With r2SCAN meta-GGA, we obtain for RuSb (space group P213) a formation energy of 0.08 eV/atom.

Calculations on Na3GdMn2O6 (space group No. 2) with DFT (PBEsol) yield a formation energy of -2.03 eV/atom.

Calculations on KBF2(OH)2 (space group No. 9) with r2SCAN+rVV10 yield a formation energy of -2.27 eV/atom.

Calculations on BaYCuCoO5 (space group P4mm) with r2SCAN meta-GGA yield a formation energy of -2.29 eV/atom.

Calculations on Ti3AlB2 (space group No. 47) with r2SCAN meta-GGA yield a formation energy of -0.70 eV/atom.

With r2SCAN meta-GGA, we obtain for Pa3In4 (space group No. 127) a formation energy of -0.06 eV/atom.

With r2SCAN meta-GGA, we obtain for Y2Si4CN6 (space group No. 173) a formation energy of -1.38 eV/atom.

With r2SCAN meta-GGA, we obtain for CsMoTeO6 (space group No. 5) a formation energy of -1.77 eV/atom.

With r2SCAN+U, we obtain for BaBi2NiO6 (space group No. 4) a formation energy of -1.60 eV/atom.

Calculations on NaBiO2 (space group No. 15) with r2SCAN+rVV10 yield a formation energy of -1.52 eV/atom.

Calculations on orthorhombic GeS with rev-vdW-DF2 yield a formation energy of -0.33 eV/atom. As measured, GeS (Pnma) has a formation enthalpy of -69 kJ/mol (orthorhombic).

Calculations on ZrCd3 (space group No. 221) with r2SCAN meta-GGA yield a formation energy of -0.14 eV/atom.

With r2SCAN meta-GGA, we obtain for Ru2SnGe2 (space group No. 116) a formation energy of -0.25 eV/atom.

With DFT-LDA, we obtain for BaGe2 (space group No. 164) a formation energy of -0.58 eV/atom.

Calculations on SrPtSb (space group No. 187) with r2SCAN+rVV10 yield a formation energy of -1.06 eV/atom.

With r2SCAN meta-GGA, we obtain for HfNi4B4 (space group P42/nmc) (no spin) a formation energy of -0.43 eV/atom.

Calculations on RbCuSe (space group No. 63) with r2SCAN meta-GGA yield a formation energy of -0.77 eV/atom.

With PET-OMAD-S (machine-learned potential), we obtain for YAlN2 (space group No. 156) a formation energy of -1.32 eV/atom.

Calculations on Mg3P2 (space group P-3m1) with r2SCAN+rVV10 yield a formation energy of -0.78 eV/atom. In the lab, Mg3P2 (Ia-3) shows a formation enthalpy of -464.6 kJ/mol (298 K, relative to white phosphorus).

Calculations on VCrP (space group No. 62) with r2SCAN meta-GGA yield a formation energy of -0.64 eV/atom.

With MACE-MPA-0 (machine-learned potential), we obtain for TaMoW2 (space group P4/mmm) a formation energy of -0.08 eV/atom.

Calculations on NaTc3O9 (space group No. 164) with DFT (PBEsol) yield a formation energy of -1.55 eV/atom.

Calculations on Zr(SO4)2 (space group No. 164) with DFT (PBEsol) yield a formation energy of -1.98 eV/atom. In experiments on Zr(SO4)2 (Pnma), the formation enthalpy is -2217.1 kJ/mol (298 K).

With r2SCAN meta-GGA, we obtain for Li2MgH4 (space group No. 91) a formation energy of -0.37 eV/atom.